At the r²SCAN + spin-orbit coupling level, ordered Sn0.25Ge0.75Te in R3m, #160 shows a valence spin splitting of 4 meV, a valence spin splitting coefficient α of 0.42 eV Å and a conduction spin splitting of 21 meV.
According to r²SCAN + spin-orbit coupling, Ga4O3(BO3)2 in C2/m has a valence spin splitting of 0.00 meV, a valence spin splitting coefficient α of 0.00 eV Å, a conduction spin splitting of 0.00 meV and a conduction spin splitting coefficient α of 0.00 eV Å.
According to r²SCAN + spin-orbit coupling, Y2HfO5 in C2/c has a valence spin splitting of 0.00 meV, a valence spin splitting coefficient α of 0.00 eV Å, a conduction spin splitting of 0.00 meV and a conduction spin splitting coefficient α of 0.00 eV Å.
At the r²SCAN + spin-orbit coupling level, beta-Na2S2 shows a valence spin splitting of 0.00 meV, a valence spin splitting coefficient α of 0.00 eV Å, a conduction spin splitting of 0.00 meV and a conduction spin splitting coefficient α of 0.00 eV Å.
According to r²SCAN + spin-orbit coupling, CuAuSe3S in P21/m has a valence spin splitting of 0.00 meV, a valence spin splitting coefficient α of 0.00 eV Å, a conduction spin splitting of 0.00 meV and a conduction spin splitting coefficient α of 0.00 eV Å.
According to r²SCAN + spin-orbit coupling, C13H14Br2 in P-1, #2 has a valence spin splitting of 0.00 meV, a valence spin splitting coefficient α of 0.00 eV Å, a conduction spin splitting of 0.00 meV and a conduction spin splitting coefficient α of 0.00 eV Å.
At the r²SCAN + spin-orbit coupling level, (C6H10O4N2)Cl2 in P-1, #2 shows a valence spin splitting of 0.00 meV, a valence spin splitting coefficient α of 0.00 eV Å, a conduction spin splitting of 0.00 meV and a conduction spin splitting coefficient α of 0.00 eV Å.
According to r²SCAN + spin-orbit coupling, SnIn10S14 in Pm, #6 has a valence spin splitting of 0.00 meV, a valence spin splitting coefficient α of 0.06 eV Å and a conduction spin splitting of 0.00 meV.
According to r²SCAN + spin-orbit coupling, TiNaCs2OF5 in I4mm, #107 has a valence spin splitting of 0.00 meV and a conduction spin splitting of 0.00 meV.
At the r²SCAN + spin-orbit coupling level, NbSrO2N in Ima2, #46 shows a valence spin splitting of 0.00 meV, a conduction spin splitting of 7 meV and a conduction spin splitting coefficient α of 0.29 eV Å.
At the r²SCAN + spin-orbit coupling level, BiLa3Te3 in R-3, #148 shows a valence spin splitting of 0.00 meV, a valence spin splitting coefficient α of 0.00 eV Å, a conduction spin splitting of 0.00 meV and a conduction spin splitting coefficient α of 0.00 eV Å.
At the r²SCAN + spin-orbit coupling level, AlInHgSe4 in I-4, #82 shows a valence spin splitting of 0.00 meV, a valence spin splitting coefficient α of 0.15 eV Å and a conduction spin splitting of 0.00 meV.